ordered Sc0.5In0.5N (P3m1)
functional: B3LYP+D3(BJ)-ATM
theoretical minimum direct energy gap: 2.851 eV

LiNa5B2P4 (P-1)
functional: r2SCAN+rVV10
volumetric mass density: 1.73 g/cm^3
decomposition energy (negative if stable): 58 meV per atom
cohesive energy of the solid: 3.30 eV per atom

SnKF4 (P4/mmm)
functional: DFT-PBE
E_form: -2.42 eV per atom

NASICON-type silver zirconium phosphate
functional: DFT-r2SCAN
ε_elec from r2SCAN: 3.04

AlCu2Co (P4/mmm)
functional: DFT (LDA)
average v_F: 3.584 10⁵ m/s

Li2ZnGeO4 (I-4m2)
functional: DFT-HSE06
theoretical smallest direct gap: 4.96 eV

β-tin, under biaxial strain of +1% in the (001) plane
functional: DFT-PBE
DOS within ~0.2 eV of E_F: 0.474 states/eV per atom
average v_F: 12.81 10⁵ m/s

CuPdCaGe2 (I-4m2), wavelength: 633, thickness: 10
functional: DFT-PBEsol
lowest principal plasma energy: 5.30 eV
second-highest principal plasma energy divided by the highest: 0.82
reflectance (633 nm): 55 %
plasmonic FOM (−Re ε/Im ε) at 633 nm: 0.50
CIE L*: 70
red–green coordinate a*: 13

Cs2S2O7 (cesium pyrosulfate) (P1)
functional: DFT-PBEsol
volumetric mass density: 3.25 g/cm^3

O3-sodium cobalt oxide
functional: DFT-r2SCAN
E_form: -1.58 eV per atom

BiSb3Se3Te3 (Cm), freestanding sheet, 2-layer stack
functional: rev-vdW-DF2
theoretical band gap: 0.29 eV

Li4Rh (I4/mmm)
functional: DFT-r2SCAN
theoretical band gap: 0.00 eV

NaIrGe4 (I4/mcm), no spin
functional: DFT-r2SCAN
volumetric mass density: 6.89 g/cm^3
cohesive energy of the solid: 4.08 eV per atom
Fermi-level density of states: 0.17 per eV per atom

SiO2: α-quartz with 1 F, 1 N and 3 H added, in charge state −1, structure b95be7
functional: PBEsol
total energy change from the initial state: -0.76 eV

AlP3O9 (aluminum metaphosphate) (Pnma)
functional: r2SCAN+rVV10
theoretical band gap: 6.74 eV

InNiTh (P-62m)
functional: DFT-r2SCAN
E_form: -0.52 eV per atom

Ga2PdS4 (C2/m)
functional: r2SCAN+rVV10
volumetric mass density: 4.58 g/cm^3
decomposition energy (negative if stable): 82 meV per atom
cohesive energy of the solid: 3.89 eV per atom

MnHf(BO3)2 (R-3), double counting: following, kelvin: 600
functional: PBEsol+DMFT at 600 K with no U on the anions
magnetic-ion contribution to the states at the poorer edge of the DMFT gap (0 if there is no gap or a wide band sets it): 1 %

face-centered cubic zirconium
functional: PET-OMAD-S (machine-learned potential)
ΔE vs. HCP: 29.58 meV per atom

Ga3Ni2 (P-3m1), under biaxial strain of +2% in the (0001) plane
functional: DFT-PBEsol
out-of-plane strain ε_⊥ for the (0001) orientation: -1.044 %

Ni2CaB2 (I4/mmm)
functional: DFT-r2SCAN
volumetric mass density: 4.83 g/cm^3
cohesive energy of the solid: 5.05 eV per atom
Fermi-level density of states: 0.41 per eV per atom

rock-salt ZrN (Fm-3m), (001) surface, 11.5 Å film
functional: DFT (LDA)
DOS within ~0.2 eV of E_F: 0.340 states/eV per atom

Sn3CuOs2Nb3 (P-62m), (10-11) surface plane
functional: DFT-r2SCAN
specific surface energy: 1.23 J m⁻²

TbBiTe3 (R-3m)
functional: r2SCAN+rVV10
remark: without LO-TO splitting
ω_max(Γ): 159 cm⁻¹

AgCs2PCl6 (Fm-3m)
functional: PBE0@PBE
theoretical band gap: 2.50 eV

Zr3KC2O2 (R-3m)
functional: DFT-PBEsol
mean atomic volume: 13.4 Å^3/atom

CuAu-ordered GaAlN2 (P-4m2)
functional: DFT-PBEsol
theoretical band gap: 2.80 eV

K2FeC2O6 (C2/m)
functional: PBEsol+U+V (U and V by linear response)
largest magnetic moment on any atom calculated with PBEsol+U+V: 3.50 Bohr magnetons

HgZnSeTe (R3m)
functional: DFT (LDA)
elastic stiffness constant C44: 17.20 GPa
Poisson's ratio (Voigt–Reuss–Hill average): 0.349
isotropic aggregate V_P: 3.286 km/s
transverse wave speed c_T in a polycrystalline solid: 1.583 km/s
θ_D from the mean sound velocity: 176.1 K

RbClO4Ne (F-43m)
functional: DFT-r2SCAN
ε_elec from r2SCAN: 2.11

AlB2-type TaB2 (P6/mmm)
functional: DFT-r2SCAN
room-temperature resistivity: 11.7 micro-ohm cm
lab value: resistivity = 37.4 μΩ cm (293 K)

BiAgO2 (R-3m)
functional: DD-r2SCANH with spin-orbit coupling
DD-r2SCANH minimum direct gap minus fundamental gap: 1.38 eV